Cu₄IrNi₄ (space group I4/mmm, No. 139) by r2SCAN meta-GGA → mean atomic spin moment of nickel including its induced spin density 0.50 μB, mean atomic spin moment of iridium including its induced spin density 0.60 μB
monoclinic lanthanum cobalt manganese oxide, temp. 600 K by r²SCAN+U → median mean free path Λ of thermal energy carriers 16 nm, median group velocity of heat-carrying phonons 2.9 km/s, median relaxation time of heat-carrying phonons 5.1 ps
Ta₂ZrS₆ (space group C2/m, No. 12) by r²SCAN+rVV10 → Drude plasma frequency for E ∥ a 3.98 eV, plasma frequency along the b axis 4.78 eV, plasma frequency for light polarized along c 1.22 eV, plasma frequency maximized over polarization directions 4.78 eV
Ni2P (space group P-62m), dilute Mn solute by r2SCAN meta-GGA (remark: it replaces Ni) → solution energy E_sol at solute saturation 0.00 eV, volume change 1.8 Å³ per solute atom, μ_solute 2.8 μB
SrSnO₃/SrZrO₃ heterojunction grown on LaScO₃(001) by a dielectric-dependent hybrid + spin-orbit coupling (remark: this method failed a lab check: barrier for electrons) → conduction band discontinuity ΔE_c (positive if higher in SrZrO₃) 1.754 eV
La2I3Cl3 (space group Cm) by r²SCAN+rVV10 → shear modulus 11 GPa, tensile modulus 29 GPa
BaNbO2N (space group P4mm), electrons by r²SCAN + spin-orbit coupling → absolute Seebeck coefficient S(T = 300 K) at doping level N = 1e+18 cm⁻³ -508 μV/K, absolute Seebeck coefficient S(T = 300 K) at doping level N = 1e+19 cm⁻³ -313 μV/K, absolute Seebeck coefficient S(T = 300 K) at doping level N = 1e+20 cm⁻³ -140 μV/K, absolute Seebeck coefficient S(T = 300 K) at doping level N = 1e+21 cm⁻³ -26 μV/K
non-crystalline (SiO₂)₀.₇₄₇(SrO)₀.₂(La₂O₃)₀.₀₅₃ by r²SCAN+rVV10 (remark: a learned potential made the glass; this method failed its lab check; its conductivities tend to be low) → Allen–Feldman thermal conductivity κ_AF at T = 100 K 0.356 W/(m·K), Allen–Feldman thermal conductivity κ_AF at T = 150 K 0.470 W/(m·K), Allen–Feldman thermal conductivity κ_AF at T = 200 K 0.549 W/(m·K), Allen–Feldman thermal conductivity κ_AF at T = 250 K 0.608 W/(m·K), Allen–Feldman thermal conductivity κ_AF at T = 400 K 0.715 W/(m·K), Allen–Feldman thermal conductivity κ_AF at T = 500 K 0.755 W/(m·K)